DFT results

formula	symmetry	method	result
Sn$_5$SiGe$_6$	P31m	DFT (PBEsol)	cell volume (12 atoms) 325.7 Å³; volume per atom 27.14 Å³
NiTiSi$_4$	P2/c	SCAN	unit cell volume (Z = 2) 157.8 Å³; volume per atom 13.15 Å³
PbSn$_2$SiO$_8$	Cmm2	PET-OMAD-S (machine-learned potential)	volume of the conventional unit cell 274.8 Å³; number of atoms in the cell 24
AuAg2Zn	C2/m	SOGGA	cell volume V (Z = 2) 126.4 Å³; volume per atom 15.79 Å³
Tl$_5$P$_3$S$_3$	Pmm2	DFT (r2SCAN)	cell volume V (11 atoms) 315.2 Å³
In$_3$Mg	Fmmm	DFT (PBEsol)	unit cell volume (Z = 4) 383.2 Å³; volume per atom 23.95 Å³
samarium aluminate	Pnma	r2SCAN+rVV10	unit cell volume 207.0 Å³; number of atoms in the cell 20
Al$_2$Mg$_6$Sr	P4/mmm	PET-OMat-S (machine-learned potential)	cell volume V 220.7 Å³; number of formula units Z 1; volume per atom 24.52 Å³
Tb3Fe2Ni7	R-3m	DFT (r2SCAN)	cell volume (hexagonal axes, Z = 3) 521.6 Å³; volume per atom 14.49 Å³
InAu$_2$Sr$_5$	I4/mcm	DFT (r2SCAN)	unit-cell volume 1128 Å³; number of atoms in the cell 32; volume per atom 35.25 Å³
cubic double perovskite BYNO	-	CHGNet 0.3.0 (machine-learned potential)	unit cell volume (Z = 4) 628.7 Å³
CsZrO$_4$B	P$\bar{6}$2m	DFT (r2SCAN)	volume of the unit cell (Z = 3) 315.4 Å³